Simulation summary

Calculations on InAgP2Se6 (R3, rhombohedral) with r2SCAN+rVV10 yield a magnetic moment of 0.00 μB per formula unit.
Calculations on GaYbCsTe3 (Cmcm, orthorhombic) with r2SCAN+rVV10 yield a magnetic moment of 0.22 μB/formula unit.
With r2SCAN+U, we obtain for NiHg3K2O6 (R-3, rhombohedral) a net magnetic moment of 0.00 μB/formula unit.
Calculations on Ti3Sc2Si4 (P41212, tetragonal) with DFT (r2SCAN) (remark: the magnetic order is undecided) yield a total spin moment per formula unit of 0.38 μB.
With DFT (PBEsol), we obtain for Ca2Rh3 (Immm) (remark: other calculations of this phase find no net moment) a magnetic moment per formula unit of 0.73 μB.
With r2SCAN+U+rVV10, we obtain for CuGa2O4 (P21/m) a net moment of 0.00 μB/formula unit.
With r2SCAN+rVV10, we obtain for wurtzite mercury telluride (P63mc, hexagonal) a total spin moment of 0.00 μB per formula unit.
With DFT (PBEsol), we obtain for NiFe4 (C2/m, monoclinic) (remark: other calculations of this phase find no net moment) a total spin moment of 10.04 μB per formula unit.
With DFT (r2SCAN), we obtain for Al2AsP (I-42d, tetragonal) a total magnetic moment per formula unit of 0.00 μB.
With DFT (PBEsol), we obtain for L10 iron palladium (P4/mmm, tetragonal) a magnetic moment of 3.23 μB per formula unit.
Calculations on Mo16Ru19Ir18Zn27 (P-4m2) with DFT (r2SCAN) (remark: the magnetic order is undecided) yield a net magnetisation of 0.97 μB per formula unit.
Calculations on La2Ni9Si6 (P6/mmm) with DFT (PBE) yield a total magnetic moment per formula unit of 0.00 μ_B.
With PBE0, we obtain for K2C3O4F6 (Cm, monoclinic) a net moment per formula unit of 0.00 μB.
With r2SCAN+rVV10, we obtain for SnMn2AgSe4 (I-42m, tetragonal) a magnetic moment of 9.01 μB/formula unit.
Calculations on Mn2RhCo5B2 (P4/mbm) with DFT (PBE) (remark: another spin order may be lower) yield a total spin moment of 12.44 μB per formula unit.
With DFT (r2SCAN), we obtain for Nb2SrKO6 (P4/mmm, tetragonal) a net magnetic moment of 0.00 μB per formula unit.